First-principles data

crystal  symmetry  method  remark  result
CuIn3Sb2Te2  P-4m2  rev-vdW-DF2  -  volume of the unit cell (8 atoms) 272.8 Å³; volume per atom 34.10 Å³
gold monoselenide (AuSe)  C2/m  r²SCAN  -  volume of the unit cell (8 atoms) 199.5 Å³
Ag$_{4}$CuAl$_{5}$  P-6m2  EAM (force field)  doubtful: it relaxed to a cell whose proportions differ from the given one's by over 8%  unit cell volume (10 atoms) 163.5 Å³
rhombohedral PbZrO3  R3m  GGA-PBEsol  doubtful: two programs disagree under PBEsol  unit cell volume (hexagonal axes) 217.8 Å³; number of formula units Z 3
La$_{2}$TaAsO$_{8}$  Cm  revPBE  -  cell volume 324.6 Å³; number of atoms in the cell 24
Ti$_{2}$InN MAX phase  -  MS-PBEl  -  unit-cell volume (8 atoms) 115.3 Å³
Ga$_{2}$In$_{5}$P$_{7}$  Imm2  HSE  -  unit cell volume (28 atoms) 674.8 Å³
NaLiMnBr2Cl2  Pm  r²SCAN  -  cell volume (Z = 2) 335.5 Å³
WMoS2Se2  P-6m2  r²SCAN+D3(BJ)  -  volume of the unit cell 114.9 Å³; number of formula units Z 1
Er4O4S3  Amm2  r²SCAN  -  cell volume 357.9 Å³; number of formula units Z 2
Fe$_{12}$SiB$_{5}$  Immm  r²SCAN  -  volume of the unit cell (36 atoms) 347.8 Å³
Fe2CuGe2  Pmma  r²SCAN  -  cell volume 135.1 Å³; number of atoms in the cell 10
AuZrPO5  C2/c  MACE-MPA-0 (machine-learned potential)  -  unit-cell volume 461.1 Å³; number of formula units Z 4
RhCuAl4  Cmmm  GGA-PBEsol  -  unit cell volume 195.0 Å³; number of atoms in the cell 12
WBi  P4/nmm  r²SCAN+rVV10  -  unit cell volume 190.8 Å³; number of atoms in the cell 8; volume per atom 23.85 Å³
KLa$_{2}$TaS$_{4}$O$_{2}$  P-1  GGA-PBEsol  -  cell volume V 222.8 Å³; number of atoms in the cell 10
dicobalt germanide (Co$_{2}$Ge)  Pnma  GGA-PBEsol  -  cell volume V (Z = 4) 133.0 Å³; volume per atom 11.08 Å³
Ti$_{2}$HgN$_{2}$  P4mm  DFT-LDA  -  cell volume V 76.83 Å³; number of atoms in the cell 5
Rb$_{2}$CrF$_{4}$  P2$_{1}$/c  r²SCAN+U  -  unit cell volume 264.2 Å³; number of atoms in the cell 14
Mg$_{3}$NiAu$_{2}$  P4/mmm  SevenNet-l3i5 (machine-learned potential)  -  volume of the unit cell 100.9 Å³; number of formula units Z 1
SnCdTe$_{2}$  R-3m  DFT-LDA  -  unit cell volume (hexagonal axes, Z = 3) 341.2 Å³
Mg$_{2}$TeS$_{5}$  C2/c  r²SCAN  -  unit cell volume (32 atoms) 701.3 Å³
GST-225 (Ge$_{2}$Sb$_{2}$Te$_{5}$)  P3m1  r²SCAN+D4  -  unit cell volume (9 atoms) 275.4 Å³; volume per atom 30.60 Å³
ScIrSb  F-43m  r²SCAN  -  volume of the unit cell 251.2 Å³; number of formula units Z 4; volume per atom 20.93 Å³